DFT results

[r2SCAN] In2 N7 P3 in P-421m: bulk modulus = 196 GPa